DFT results

Within r²SCAN+rVV10, melt-quenched amorphous Al25.6Mg13Si3.4O58.1 (remark: a learned potential made the glass) is found to have a vibrational entropy at 300 K of 1.68 k_B per atom and a zero-point energy of 87.8 meV/atom.